formula & space group & system & functional & remark & result \\
\hline
(310) orthorhombic Hg1 Mg2 Te3 surface & Imm2, no. 44 & - & DFT-r2SCAN & - & γ$_{surf}$ 0.4 J/m² \\
trigonal Bi2 Se1 Y3 & P$\bar{3}$m1, no. 164 & - & r2SCAN+rVV10 & - & number of electrons in occupied 4d states per Y atom 2.0; number of electrons in occupied 6s states per Bi atom 1.6; centre of gravity of the occupied Bi 6s states with respect to the Fermi energy -11.27 eV; number of electrons in occupied 6p states per Bi atom 3.9; centre of gravity of the occupied Bi 6p states with respect to the Fermi energy -2.71 eV; number of electrons in occupied 4p states per Se atom 4.6 \\
hexagonal Al3 Mn1 Sc2 & P6$_{3}$/mmc, no. 194 & - & DFT-r2SCAN & - & electronic DOS at the Fermi energy 0.55 per eV per atom \\
rhombohedral Cd1 Hg2 Se5 Zn2 & R3m, no. 160 & +2.4% biaxial strain in the (0001) plane & DFT-PBEsol & - & min. optical phonon freq. at Γ (imag. as negative) 19.23 cm-1 \\
tetragonal Pt4 Ru2 Sc1 Zr5 & I4mm, no. 107 & - & DFT-PBEsol & - & incompressibility 179 GPa \\
tetragonal Bi2 F2 O1 Sr2 Ti2 & I4/mmm, no. 139 & - & SevenNet-l3i5 (machine-learned potential) & - & average volume per atom 21 Å³ per atom \\
FeSbSe & P21/c & O on Se's site & r2SCAN with HSE06 band edges & - & full width at half maximum of the emission band at 300 K for hole capture at charge +1 0.24 eV \\
tetragonal Au4 Ba2 Ga3 Pd1 & P$\bar{4}$m2, no. 115 & - & DFT-r2SCAN & - & electronic DOS at the Fermi energy 0.43 per eV per atom \\
monoclinic Hf1 In31 S16 Sn16 & P2, no. 3 & - & r2SCAN+rVV10 & - & volumetric mass density 5.25 g/cc; signed distance to the hull of all other phases (positive above) 125 meV atom⁻¹; cohesion energy 3.30 eV per atom; density of states at the Fermi level 0.03 per eV per atom \\
(110) orthorhombic Bi2 Mo1 O6 surface & Cmce, no. 64 & outermost layer O, subsurface Bi, O and MoO$_{2}$, from the bulk band edges & DFT-HSE06 & - & E$_{vac}$ − E$_{VBM}$ 7.5 eV \\
trigonal Cd2 Sb2 Sr1 & P$\bar{3}$m1, no. 164 & hole transport & r2SCAN+SOC & The undoped crystal's own electrons and holes change the coefficient by 10 μV/K or more up to 10¹⁸ per cm³ at 300 K, up to 10¹⁹ at 600 K and up to 10¹⁹ at 900 K, and the second set's often at heavier doping and lower temperature too. Those values, of which some even have their sign reversed, hang on the gap, and on giving electrons and holes the same relaxation time. r2SCAN usually makes a gap too narrow. HSE06 gives these bands a gap of 0.40 eV & largest ratio of power factor to scattering time at 300 K with a thermopower of at least 100 μV/K in magnitude 4.5 ×10¹⁰ W/(m K² s) \\
orthorhombic Ag2 Cl3 K1 & Immm, no. 71 & - & DFT-r2SCAN & - & average volume per atom 25 Å³ per atom \\
rhombohedral Ga1 Ir1 Sc4 Zn2 & R$\bar{3}$m, no. 166 & - & DFT-r2SCAN & - & ħω_p 2.97 eV; rms electron group velocity at E$_{F}$ 3.43 ×10⁵ m/s; ρ$_{0}$ × λ 20.3 ×10⁻¹⁶ Ω m²; ω$_{p}$,min 2.67 eV; ħω_p (max) 3.10 eV; ρ$_{0λ}$ along the best axis 18.7 ×10⁻¹⁶ Ω m² \\
trigonal Ga3 N1 P2 & P3m1, no. 156 & - & DFT-r2SCAN & - & Voigt–Reuss–Hill shear modulus 58.43 GPa; Hill Young's modulus E$_{H}$ 147.5 GPa; C$_{11}$ 180.5 GPa; C$_{12}$ 67.57 GPa; C$_{13}$ 51.41 GPa; C$_{33}$ 232.7 GPa \\
Cu6Zn2Si & C2/m & - & DFT-r2SCAN & - & CIE 1976 lightness 84; CIELAB a* 5; colour coordinate b* 10; CIE 1976 a,b chroma 11 \\
RhPdSn & P63/mmc & - & DFT-r2SCAN & - & Rh 4d partial density of states at the Fermi level per eV per Rh atom 0.48; Pd 4d partial density of states at the Fermi level per eV per Pd atom 0.21; Sn 5s partial density of states at the Fermi level per eV per Sn atom 0.029; Sn 5p partial density of states at the Fermi level per eV per Sn atom 0.25 \\
Ge$_{0.75}$Cu$_{0.25}$Se & Pnma, no. 62 & random solid solution & r2SCAN+rVV10 & The cell didn't keep the structure that is given, since its atoms moved up to 1.3 Å from their sites, so its values are those of a distorted form & average volume per atom 22 Å³ per atom \\
tetragonal Ag1 Cu1 Ge2 Sr1 & I$\bar{4}$m2, no. 119 & - & DFT-r2SCAN & - & V$_{zz}$(Sr) 1.22 ×10²¹ V/m²; Sr quadrupolar asymmetry parameter η$_{Q}$ 0.00; unsigned quadrupole coupling constant (QCC) of Sr 8.98 MHz; highest pure quadrupole resonance frequency of strontium 1.50 MHz; V$_{zz}$(Cu) -0.11 ×10²¹ V/m²; Cu quadrupolar asymmetry parameter η$_{Q}$ 0.00 \\
rhombohedral lithium niobite (LiNbO$_{2}$) & R3m, no. 160 & - & DFT-r2SCAN & - & vibrational free energy at 50 K 72 meV atom⁻¹; vibrational free energy at 100 K 72 meV atom⁻¹; vibrational free energy at 200 K 67 meV atom⁻¹; vibrational free energy at 298 K 55 meV atom⁻¹; vibrational free energy at 600 K -16 meV atom⁻¹; vibrational free energy at 1000 K -165 meV atom⁻¹ \\
tetragonal Er1 Fe4 Ge2 & P4$_{2}$/mnm, no. 136 & - & DFT-r2SCAN & - & volumetric mass density 8.49 g/cc \\
tetragonal Cl4 Cs2 Sr1 & I4/mmm, no. 139 & - & DFT-HSE06 & without LO-TO splitting & highest optical phonon frequency at Γ 241 cm-1 \\
ZrTa3 & Cmmm & - & DFT-r2SCAN & - & width of the hyperbolic region 0.00 eV; avg. Im ε$_{inter}$ for λ from 800 to 2500 nm 39 \\
orthorhombic N3 Nb1 Ti2 & Immm, no. 71 & -1% biaxial strain in the (010) plane & optB88-vdW & - & N(E) within ~0.2 eV of E$_{F}$ 0.440 states/eV per atom; ΔE vs. the undeformed cell 4.442 meV atom⁻¹; average in-plane stress (tensile positive) -7.386 GPa \\
cubic Ca6 In1 O8 & Fm$\bar{3}$m, no. 225 & - & DFT-r2SCAN & - & mean on-site force constant Φ$_{ii}$ of Ca 128 N/m; mean on-site force constant Φ$_{ii}$ of In 237 N/m; mean on-site force constant Φ$_{ii}$ of O 121 N/m \\
CrV2WN4 & P-6m2 & neutral W-on-Cr antisite, 32-atom cell & v2-sregTM & - & N(E) within ~0.4 eV of E$_{F}$ 0.499 states/eV per atom \\
Mo31SbO48 & R3 & - & r2SCAN+U & - & G 56 GPa; Young's modulus 154 GPa \\
Cu2HgSnS4 & I-42m & -1.6% uniaxial strain along [100] & MACE-MPA-0 (machine-learned potential) & - & min. optical phonon freq. at Γ (imag. as negative) 44.63 cm-1 \\
rhombohedral P2 Sc1 Ti1 & R$\bar{3}$m, no. 166 & at 20 GPa & r2SCAN+D3(BJ) & - & average volume per atom 15 Å³ per atom \\
monoclinic Cl5 Na1 Pu1 & C2/c, no. 15 & - & r2SCAN+rVV10 & - & modulus of the Pu atomic spin moment with SO coupling 3.68 Bohr magnetons; total spin moment (SOC included) 3.85 μB per formula unit \\
orthorhombic Au2 In3 Y1 & Pmc2$_{1}$, no. 26 & - & DFT-r2SCAN & - & interband part of Im ε(ω) at a photon energy of 3 eV 13; interband part of Im ε(ω) at a photon energy of 5 eV 4.1 \\
Na2TeCl5 & Cmcm & - & r2SCAN+rVV10 & - & interband part of Im ε(ω) at a photon energy of 3 eV 0.03; interband part of Im ε(ω) at a photon energy of 5 eV 3.5 \\
tetragonal Hf2 In1 Tc1 & P4/mmm, no. 123 & - & DFT-r2SCAN & - & volumetric mass density 12.21 g/cc; signed distance to the hull of all other phases (positive above) -12 meV atom⁻¹; cohesion energy 5.80 eV per atom; density of states at the Fermi level 0.22 per eV per atom \\